Crystal & Symmetry & Case & Method & Result \\
\hline
SrTl7 & Fm-3m & wavelength: 532, thickness: 10 & DFT (PBEsol) & yellowness (b*) 0.00; chroma 1; solar-weighted absorptance of a planar surface 18 %; visible light transmittance of a film 10 nm thick 25 %; spectral bandwidth of optical hyperbolicity 0.00 eV; variation of reflectance R with polarisation at 532 nm 0 points \\
tetragonal Al2Pd2Ca & #139 & wavelength: 633, thickness: 10 & DFT (PBEsol) & yellowness (b*) 23; chroma 23; solar-weighted absorptance of a planar surface 23 %; visible light transmittance of a film 10 nm thick 47 %; spectral bandwidth of optical hyperbolicity 0.00 eV; variation of reflectance R with polarisation at 633 nm 4 points \\
trigonal W3NaO9 & #164 & wavelength: 633, thickness: 10 & r2SCAN meta-GGA & yellowness (b*) -25; chroma 26; solar-weighted absorptance of a planar surface 53 %; visible light transmittance of a film 10 nm thick 97 %; spectral bandwidth of optical hyperbolicity 0.00 eV; variation of reflectance R with polarisation at 633 nm 0 points \\
Chevrel-phase Mo6BaS8 & - & wavelength: 633, thickness: 10 & DFT (PBEsol) & yellowness (b*) -4; chroma 5; solar-weighted absorptance of a planar surface 60 %; visible light transmittance of a film 10 nm thick 33 %; spectral bandwidth of optical hyperbolicity 0.00 eV; variation of reflectance R with polarisation at 633 nm 5 points \\
trigonal Nb3NaS6 & #162 & wavelength: 555, thickness: 200 & r2SCAN meta-GGA & yellowness (b*) -10; chroma 11; solar-weighted absorptance of a planar surface 68 %; visible light transmittance of a film 200 nm thick 4 %; spectral bandwidth of optical hyperbolicity 0.42 eV; variation of reflectance R with polarisation at 555 nm 6 points \\
cubic IrNiLu2 & #225 & wavelength: 633, thickness: 10 & DFT (PBEsol) & yellowness (b*) 3; chroma 8; solar-weighted absorptance of a planar surface 42 %; visible light transmittance of a film 10 nm thick 43 %; spectral bandwidth of optical hyperbolicity 0.00 eV; variation of reflectance R with polarisation at 633 nm 0 points \\
UTc3C & Pm-3m & wavelength: 633, thickness: 10 & DFT (PBEsol) & yellowness (b*) 2; chroma 3; solar-weighted absorptance of a planar surface 36 %; visible light transmittance of a film 10 nm thick 12 %; spectral bandwidth of optical hyperbolicity 0.00 eV; variation of reflectance R with polarisation at 633 nm 0 points \\
SrPtP & P-6m2 & wavelength: 633, thickness: 10 & r2SCAN meta-GGA & yellowness (b*) 11; chroma 11; solar-weighted absorptance of a planar surface 47 %; visible light transmittance of a 10 nm thick film 60 %; spectral bandwidth of optical hyperbolicity 0.93 eV \\
hexagonal AlCuLi & #194 & wavelength: 250, thickness: 10 & DFT (PBEsol) & yellowness (b*) -5; chroma 7; solar-weighted absorptance of a planar surface 25 %; visible light transmittance of a film 10 nm thick 31 %; spectral bandwidth of optical hyperbolicity 0.00 eV; variation of reflectance R with polarisation at 250 nm 2 points \\
rock salt hafnium mononitride & #225 & wavelength: 633, thickness: 10 & r2SCAN meta-GGA & yellowness (b*) 5; chroma 5; solar-weighted absorptance of a planar surface 8 %; visible light transmittance of a 10 nm thick film 59 %; spectral bandwidth of optical hyperbolicity 0.00 eV \\
rhombohedral OsCa2SiI & #160 & wavelength: 633, thickness: 10 & r2SCAN meta-GGA & yellowness (b*) -1; chroma 5; solar-weighted absorptance of a planar surface 58 %; visible light transmittance of a film 10 nm thick 45 %; spectral bandwidth of optical hyperbolicity 0.84 eV; variation of reflectance R with polarisation at 633 nm 16 points \\
trigonal dicalcium nitride & #164 & wavelength: 633, thickness: 200 & DFT (PBEsol) & yellowness (b*) -8; chroma 8; solar-weighted absorptance of a planar surface 68 %; visible light transmittance of a film 200 nm thick 2 %; spectral bandwidth of optical hyperbolicity 0.88 eV; variation of reflectance R with polarisation at 633 nm 20 points \\
Pd2In3 & P-3m1 & wavelength: 633, thickness: 10 & DFT (PBEsol) & yellowness (b*) 2; chroma 2; solar-weighted absorptance of a planar surface 39 %; visible light transmittance of a film 10 nm thick 23 %; spectral bandwidth of optical hyperbolicity 0.00 eV; variation of reflectance R with polarisation at 633 nm 3 points \\
rhombohedral Ga2Cu3NiSr2 & #160 & wavelength: 633, thickness: 10 & r²SCAN+rVV10 & yellowness (b*) 8; chroma 9; solar-weighted absorptance of a planar surface 35 %; visible light transmittance of a film 10 nm thick 47 %; spectral bandwidth of optical hyperbolicity 0.17 eV; variation of reflectance R with polarisation at 633 nm 33 points \\
tetragonal Mg30Ba5P7 & #123 & wavelength: 532, thickness: 10 & DFT (PBEsol) & yellowness (b*) 15; chroma 15; solar-weighted absorptance of a planar surface 24 %; visible light transmittance of a film 10 nm thick 48 %; spectral bandwidth of optical hyperbolicity 0.00 eV; variation of reflectance R with polarisation at 532 nm 10 points \\
monoclinic Cu4K3Se4 & #12 & wavelength: 633, thickness: 10 & r2SCAN meta-GGA & yellowness (b*) 2; chroma 3; solar-weighted absorptance of a planar surface 74 %; visible light transmittance of a film 10 nm thick 75 %; spectral bandwidth of optical hyperbolicity 1.17 eV; variation of reflectance R with polarisation at 633 nm 14 points \\
tetragonal Nb2Sr3O7 & #139 & wavelength: 633, thickness: 10 & r²SCAN+rVV10 & yellowness (b*) 20; chroma 47; solar-weighted absorptance of a planar surface 47 %; visible light transmittance of a film 10 nm thick 93 %; spectral bandwidth of optical hyperbolicity 0.58 eV; variation of reflectance R with polarisation at 633 nm 56 points \\
monoclinic Ac2La4B2N7 & #12 & wavelength: 633, thickness: 10 & r²SCAN+rVV10 & yellowness (b*) -3; chroma 3; solar-weighted absorptance of a planar surface 73 %; visible light transmittance of a film 10 nm thick 65 %; spectral bandwidth of optical hyperbolicity 0.38 eV; variation of reflectance R with polarisation at 633 nm 4 points \\
HgNb3S6 & P-6m2 & wavelength: 555, thickness: 200 & r2SCAN meta-GGA & yellowness (b*) -1; chroma 8; solar-weighted absorptance of a planar surface 63 %; visible light transmittance of a film 200 nm thick 0.0 %; spectral bandwidth of optical hyperbolicity 0.19 eV; variation of reflectance R with polarisation at 555 nm 7 points \\
monoclinic Mo2NaS4 & #12 & wavelength: 633, thickness: 10 & DFT (PBEsol) & yellowness (b*) 0.00; chroma 1; solar-weighted absorptance of a planar surface 67 %; visible light transmittance of a film 10 nm thick 44 %; spectral bandwidth of optical hyperbolicity 0.16 eV; variation of reflectance R with polarisation at 633 nm 14 points \\
hexagonal Pd3Sr3GeP2 & #189 & wavelength: 633, thickness: 10 & r2SCAN meta-GGA & yellowness (b*) 5; chroma 6; solar-weighted absorptance of a planar surface 47 %; visible light transmittance of a 10 nm thick film 59 %; spectral bandwidth of optical hyperbolicity 0.22 eV \\
MoSi2-type CuZr2 & - & wavelength: 633, thickness: 10 & DFT (PBE) & yellowness (b*) 2; chroma 6; solar-weighted absorptance of a planar surface 37 %; visible light transmittance of a 10 nm thick film 16 %; spectral bandwidth of optical hyperbolicity 0.00 eV \\
trigonal AlCaSi3 & #156 & wavelength: 200, thickness: 10 & r2SCAN meta-GGA & yellowness (b*) -2; chroma 3; solar-weighted absorptance of a planar surface 48 %; visible light transmittance of a film 10 nm thick 28 %; spectral bandwidth of optical hyperbolicity 0.36 eV; variation of reflectance R with polarisation at 200 nm 1 points \\
trigonal Sr2Na2N & #164 & wavelength: 633, thickness: 10 & r²SCAN+rVV10 & yellowness (b*) 28; chroma 28; solar-weighted absorptance of a planar surface 39 %; visible light transmittance of a film 10 nm thick 76 %; spectral bandwidth of optical hyperbolicity 0.24 eV; variation of reflectance R with polarisation at 633 nm 24 points \\